First-principles data

* trigonal Fe$_{2}$Te (P$\bar{3}$m1, trigonal): r2SCAN + SOC orbital moments (spins along a, Te) -0.008 μB
* L10 PtCo: r2SCAN + SOC orbital moments (spins along c, Co) 0.101 μB, orbital moments (spins along a, Pt) 0.079 μB
* tetragonal Al$_{4}$RhCo$_{3}$ (P4/mmm, tetragonal): r2SCAN + SOC orbital moments (spins along c, Rh) 0.003 μB, orbital moments (spins along a, Rh) 0.006 μB
* Ni2PdCu6 (P-6m2): r2SCAN + SOC orbital moments (spins along a, Ni) 0.032 μB
* tetragonal CoMg$_{2}$LaSr (P4/mmm, tetragonal): r2SCAN + SOC orbital moments (spins along a, Co) 0.031 μB
* cubic GaIrRuFe (F$\bar{4}$3m, cubic): r2SCAN + SOC orbital moments (spins along a, Fe) 0.071 μB, orbital moments (spins along a, Ru) 0.016 μB, orbital moments (spins along a, Ir) 0.013 μB
* rhombohedral Mo$_{3}$VGaS$_{8}$ (R3m, rhombohedral): r2SCAN + SOC orbital moments (spins along c, V) -0.017 μB, orbital moments (spins along c, Mo) 0.001 μB, orbital moments (spins along a, V) 0.003 μB, orbital moments (spins along a, Mo) 0.005 μB
* tetragonal MnF$_{4}$ (I4$_{1}$md, tetragonal): r2SCAN + SOC orbital moments (spins along c, Mn) -0.020 μB
* LaCo2Ga2 (I4/mmm): r2SCAN + SOC orbital moments (spins along c, Co) 0.065 μB, orbital moments (spins along a, Co) 0.077 μB
* rhombohedral VCr$_{2}$AlS$_{6}$ (R3, rhombohedral): r2SCAN + SOC orbital moments (spins along c, V) -0.019 μB, orbital moments (spins along a, V) -0.028 μB
* tetragonal CoFe$_{4}$SiB$_{2}$ (I4/mcm, tetragonal): r2SCAN + SOC orbital moments (spins along c, Co) 0.068 μB, orbital moments (spins along a, Co) 0.066 μB
* rhombohedral RuRbF$_{6}$ (R$\bar{3}$m, rhombohedral): r2SCAN + SOC orbital moments (spins along c, F) 0.004 μB, orbital moments (spins along a, F) 0.004 μB
* monoclinic Ag$_{2}$Ca$_{2}$F$_{7}$ (C2/m, monoclinic): r2SCAN + SOC orbital moments (spins along [1 0 −0.44], Ag) 0.008 μB, orbital moments (spins along b, Ag) 0.085 μB
* Hf3Co2Rh (P4/mmm): r2SCAN + SOC orbital moments (spins along c, Co) 0.067 μB, orbital moments (spins along c, Rh) 0.003 μB, orbital moments (spins along a, Co) 0.068 μB
* Zr2Mo3Co (R-3m): r2SCAN + SOC orbital moments (spins along a, Zr) 0.000 μB, orbital moments (spins along a, Mo) -0.003 μB, orbital moments (spins along a, Co) 0.085 μB
* L10 NiFe (P4/mmm, tetragonal): r2SCAN + SOC orbital moments (spins along c, Ni) 0.039 μB, orbital moments (spins along [110], Ni) 0.040 μB
* NaZn13-type Co$_{13}$La: r2SCAN + SOC orbital moments (spins along a, La) -0.010 μB
* tetragonal Ga$_{2}$Co$_{2}$LaB (P4/mmm, tetragonal): r2SCAN + SOC orbital moments (spins along c, Co) 0.028 μB, orbital moments (spins along a, Co) 0.036 μB, orbital moments (spins along a, B) 0.000 μB
* tetragonal Rh$_{4}$NiLa$_{2}$P$_{3}$ (P$\bar{4}$m2, tetragonal): r2SCAN + SOC orbital moments (spins along c, Ni) 0.046 μB, orbital moments (spins along a, Ni) 0.067 μB
* tetragonal CoFe$_{3}$ (P4/mmm, tetragonal): r2SCAN + SOC orbital moments (spins along c, Co) 0.065 μB, orbital moments (spins along a, Co) 0.063 μB
* cubic OsFeSr$_{2}$O$_{6}$ (Fm$\bar{3}$m, cubic): r2SCAN + SOC orbital moments (spins along c, Fe) 0.045 μB
* ScMnRu2 (P4/mmm): r2SCAN + SOC orbital moments (spins along c, Mn) 0.028 μB
* Zr2Fe (C2/m): r2SCAN + SOC orbital moments (spins along b, Fe) 0.031 μB
* tetragonal Ga$_{4}$Ni$_{3}$Co (I4/mmm, tetragonal): r2SCAN + SOC orbital moments (spins along c, Co) 0.045 μB, orbital moments (spins along a, Co) 0.048 μB